[r2SCAN] PtPd4Co in C2/m: electronic DOS at the Fermi energy = 0.84 per eV per atom
[PBEsol] ordered Sn0.25Ge1.75C in P3m1: V/N = 16 Å^3/atom
[r²SCAN+rVV10] Rb3Ce2HfSe6 in C2/m: total DOS at the Fermi energy calculated with SOC = 0.50 per eV per atom
[r2SCAN] Na2CsAsO4 in I-42m: E_form = -1.8 eV/atom
[r²SCAN+U] Fe2Ba3O6 in I4/mmm, evaluated at temperature T = 600 K: 50% quantile of the κL-weighted phonon frequency distribution = 57 cm⁻¹, 90% quantile of the κL-weighted phonon frequency distribution = 302 cm⁻¹
[r²SCAN shifted to the HSE06 gap] AgCs5F6 in C2/m: photon energy at which the direct absorption coefficient reaches 1 μm⁻¹ = 6.53 eV, calculated blueshift of the absorption onset from the bandgap = 1.58 eV, photon energy at which the direct absorption coefficient reaches 10 μm⁻¹ = 7.04 eV, absorption coefficient at 589 nm from direct transitions = 0.00 per μm, ideal solar cell efficiency for a 0.5 μm thick absorber with direct absorption only = 0.0 %
[r²SCAN+rVV10] AuLaBaS3 in Pnma: electron effective mass = 1.10 m₀
[r2SCAN] MgYLa2 in P4mm: first-neighbor distance r(Y–Mg) = 3.31 Å, first-neighbor distance r(La–Mg) = 3.48 Å, first-neighbor distance r(La–Y) = 3.68 Å
[r2SCAN] Zr6IrPd in I4/mmm: optical reflectivity R at 450 nm = 54 %, optical reflectivity R at 550 nm = 61 %, optical reflectivity R at 633 nm = 65 %, optical reflectivity R at 650 nm = 65 %
[r²SCAN+U] Fe2MgCu3O8 in R-3m: V/N = 10 Å^3/atom
[r2SCAN] Bi2HoO4I in P4/mmm, evaluated at temperature T = 600 K: 50% quantile of the κL-weighted phonon frequency distribution = 63 cm⁻¹, 90% quantile of the κL-weighted phonon frequency distribution = 310 cm⁻¹
[HSE06] SnCuLiMgSe4 in I-4: V/N = 25 Å^3/atom
[r²SCAN+rVV10] rhombohedral Ga2O3 (0001) on top of trigonal SrMg2As2 (0001): work of separation = 1.76 J m⁻², shortest interatomic distance across the interface = 2.00 Å, interface dipole potential step ΔV = 0.297 eV
[r2SCAN] ordered Ge0.75Si0.25 (110) surface in I-42d, H-terminated 15.9 Å slab: surface electron affinity (EA) = 3.3 eV
[r2SCAN] Ga2ZnRh4Sc in P4/mmm (remark: metallic, and in good metals electrons carry most of the heat): Pugh's ratio B/G = 2.14, longitudinal wave speed cL = 5.66 km s⁻¹, transverse speed of sound = 3.04 km s⁻¹, average speed of sound = 3.39 km s⁻¹, Debye temperature (ΘD) = 419 K, amorphous limit of the lattice thermal conductivity = 1.1 W/(m K)
[r2SCAN] ordered Ba0.5Sr0.5CuO2 in Amm2, evaluated at temperature T = 600 K: lattice heat conductivity = 1.9 W/(m K), isotope-pure lattice thermal conductivity (LTC) = 1.9 W/(m K), κ_lat (grain size 100 nm) = 1.6 W/(m K), thermal diffusivity due to phonons = 0.72 mm²/s, constant-volume heat capacity = 2.57 MJ/(m³ K), heat-capacity-weighted anharmonic phonon linewidth as a percentage of frequency = 7.8